Computed values

r²SCAN+U gives CoF₆Hf (R3̄) a rms displacement at 298 K (Co, c) of 0.091 Å, a rms displacement at 298 K (Co, perpendicular to c) of 0.091 Å, a rms displacement at 298 K (Hf, c) of 0.084 Å, a rms displacement at 298 K (Hf, perpendicular to c) of 0.089 Å, a rms displacement at 298 K (F, c) of 0.137 Å and a rms displacement at 298 K (F, perpendicular to c) of 0.132 Å.
r²SCAN gives Zn2HfO4 (C2/m) a rms displacement at 298 K (Zn, a) of 0.087 Å, a rms displacement at 298 K (Zn, b) of 0.080 Å, a rms displacement at 298 K (Zn, c) of 0.083 Å, a rms displacement at 298 K (Hf, a) of 0.075 Å, a rms displacement at 298 K (Hf, b) of 0.059 Å and a rms displacement at 298 K (Hf, c) of 0.070 Å.
r²SCAN predicts that HoNbO₆Sr₂ (P2₁/c) has a rms displacement at 298 K (Nb, a) of 0.058 Å, a rms displacement at 298 K (Nb, b) of 0.058 Å, a rms displacement at 298 K (Nb, c) of 0.058 Å, a rms displacement at 298 K (O, a) of 0.089 Å, a rms displacement at 298 K (O, b) of 0.093 Å and a rms displacement at 298 K (O, c) of 0.091 Å.
r²SCAN+rVV10 predicts that H₃KLi₂O₃ (P2₁/m) has a rms displacement at 298 K (K, a) of 0.131 Å, a rms displacement at 298 K (K, b) of 0.130 Å, a rms displacement at 298 K (K, c) of 0.151 Å, a rms displacement at 298 K (Li, a) of 0.115 Å, a rms displacement at 298 K (Li, b) of 0.112 Å and a rms displacement at 298 K (Li, c) of 0.123 Å.
r²SCAN gives Gd₅In₃O (I4/mcm) a rms displacement at 298 K (Gd, c) of 0.107 Å, a rms displacement at 298 K (Gd, perpendicular to c) of 0.097 Å, a rms displacement at 298 K (In, c) of 0.102 Å, a rms displacement at 298 K (In, perpendicular to c) of 0.095 Å, a rms displacement at 298 K (O, c) of 0.091 Å and a rms displacement at 298 K (O, perpendicular to c) of 0.097 Å.
r²SCAN+rVV10 gives Ba₈Sb₆Sr (R3̄) a rms displacement at 298 K (Ba, c) of 0.142 Å, a rms displacement at 298 K (Ba, perpendicular to c) of 0.132 Å, a rms displacement at 298 K (Sr, c) of 0.150 Å, a rms displacement at 298 K (Sr, perpendicular to c) of 0.156 Å, a rms displacement at 298 K (Sb, c) of 0.119 Å and a rms displacement at 298 K (Sb, perpendicular to c) of 0.120 Å.
r²SCAN+rVV10 predicts that ordered Hg₀.₅Zn₀.₅Se (I4̄2d) has a rms displacement at 298 K (Hg, c) of 0.183 Å, a rms displacement at 298 K (Hg, perpendicular to c) of 0.170 Å, a rms displacement at 298 K (Zn, c) of 0.128 Å, a rms displacement at 298 K (Zn, perpendicular to c) of 0.129 Å, a rms displacement at 298 K (Se, c) of 0.123 Å and a rms displacement at 298 K (Se, perpendicular to c) of 0.120 Å.
r²SCAN predicts that S₆Si₂Sn (C2/c) has a rms displacement at 298 K (Sn, a) of 0.100 Å, a rms displacement at 298 K (Sn, b) of 0.111 Å, a rms displacement at 298 K (Sn, c) of 0.120 Å, a rms displacement at 298 K (Si, a) of 0.101 Å, a rms displacement at 298 K (Si, b) of 0.100 Å and a rms displacement at 298 K (Si, c) of 0.100 Å.
r²SCAN+rVV10 predicts that BrEuI (Pnma) has a rms displacement at 298 K (Eu, a) of 0.123 Å, a rms displacement at 298 K (Eu, b) of 0.119 Å, a rms displacement at 298 K (Eu, c) of 0.125 Å, a rms displacement at 298 K (I, a) of 0.120 Å, a rms displacement at 298 K (I, b) of 0.124 Å and a rms displacement at 298 K (I, c) of 0.119 Å.
r²SCAN+rVV10 predicts that AsCuO₄ (C2/m) has a rms displacement at 298 K (Cu, a) of 0.100 Å, a rms displacement at 298 K (Cu, b) of 0.056 Å, a rms displacement at 298 K (Cu, c) of 0.057 Å, a rms displacement at 298 K (As, a) of 0.079 Å, a rms displacement at 298 K (As, b) of 0.050 Å and a rms displacement at 298 K (As, c) of 0.060 Å.
r²SCAN+U predicts that K₂MnO₄ (Pnma) has a rms displacement at 298 K (K, a) of 0.128 Å, a rms displacement at 298 K (K, b) of 0.153 Å, a rms displacement at 298 K (K, c) of 0.153 Å, a rms displacement at 298 K (Mn, a) of 0.104 Å, a rms displacement at 298 K (Mn, b) of 0.116 Å and a rms displacement at 298 K (Mn, c) of 0.111 Å.
r²SCAN predicts that O₄Rb₂Zn₃ (C2/c) has a rms displacement at 298 K (O, a) of 0.098 Å, a rms displacement at 298 K (O, b) of 0.103 Å and a rms displacement at 298 K (O, c) of 0.092 Å.
r²SCAN predicts that Al₂Ca₃N₄ (Pnna) has a rms displacement at 298 K (Ca, a) of 0.079 Å, a rms displacement at 298 K (Ca, b) of 0.097 Å, a rms displacement at 298 K (Ca, c) of 0.088 Å, a rms displacement at 298 K (Al, a) of 0.066 Å, a rms displacement at 298 K (Al, b) of 0.061 Å and a rms displacement at 298 K (Al, c) of 0.073 Å.
r²SCAN gives B₂BaF₈ (C2/m) a rms displacement at 298 K (F, a) of 0.160 Å, a rms displacement at 298 K (F, b) of 0.153 Å and a rms displacement at 298 K (F, c) of 0.169 Å.
r²SCAN+rVV10 gives DySI (Pmmn) a rms displacement at 298 K (Dy, a) of 0.094 Å, a rms displacement at 298 K (Dy, b) of 0.087 Å, a rms displacement at 298 K (Dy, c) of 0.134 Å, a rms displacement at 298 K (S, a) of 0.101 Å, a rms displacement at 298 K (S, b) of 0.080 Å and a rms displacement at 298 K (S, c) of 0.137 Å.
r²SCAN gives Hf2ZrGeO8 (I-42m) a rms displacement at 298 K (O, c) of 0.074 Å and a rms displacement at 298 K (O, perpendicular to c) of 0.084 Å.